DFT-PBEsol run on Sc2CoRh3Sn2 in Fmmm finished: unit cell volume (32 atoms) = 505.8 Å³
DFT-HSE06 run on TiAgAl5 in Cm finished: cell volume V (14 atoms) = 232.3 Å³
PET-MAD-S 1.6 (machine-learned potential) run on Cu2CdSnTe4 in Pmm2, orthorhombic finished: unit cell volume = 242.9 Å³, number of atoms in the cell = 8, volume per atom = 30.36 Å³
DFT-r2SCAN run on Ag3Fe3Al2O3F12 in R32 finished: unit cell volume (hexagonal axes, Z = 3) = 895.6 Å³, volume per atom = 12.98 Å³
HSEsol run on chalcopyrite CdSnP2 in I-42d finished: unit cell volume (16 atoms) = 396.5 Å³
SevenNet-l3i5+D3(BJ) (machine-learned potential) run on CaSnO3 in I4/mcm, tetragonal finished: volume of the conventional unit cell = 255.1 Å³, number of formula units Z = 4
DFT-r2SCAN run on LiLa2BiO6 in P21/c, monoclinic finished: cell volume V = 274.4 Å³, number of formula units Z = 2
DFT-r2SCAN run on FrBi2F7 in Cmmm, orthorhombic finished: volume of the conventional unit cell = 398.2 Å³, number of formula units Z = 2
DFT (LDA) run on InSnBi in F-43m, cubic finished: cell volume = 383.5 Å³, number of atoms in the cell = 12
r2SCAN+rVV10 run on Eu5Cd2Sb5F in Cmcm, orthorhombic finished: unit-cell volume = 1463 Å³, number of formula units Z = 4
DFT-HSE06 run on Sr4Au6AlGa in Fmm2, orthorhombic finished: unit cell volume = 1236 Å³, number of formula units Z = 4
B3LYP run on CeNiC2 in Amm2, orthorhombic finished: unit-cell volume = 112.1 Å³, number of formula units Z = 2